{"compound": "monoclinic AlAsGa2In2P4", "space_group": "Cm", "method": "PET-OMat-S+D3(BJ) (machine-learned potential)", "volume of the unit cell (20 atoms) [Å³]": 453.4, "volume per atom [Å³]": 22.67}